First-principles data

Measurements on unstrained NTi (rock-salt, Fm-3m) find a resistivity of 25 μΩ cm. At the r²SCAN level, rock-salt NTi in Fm-3m (+3.6% [001] uniaxial strain, lateral dimensions fixed) shows a resistivity at 300 K of 22.5 μΩ cm. According to GGA-PBEsol, AuKZn in P4/nmm has a resistivity at 300 K of 21.6 μΩ cm.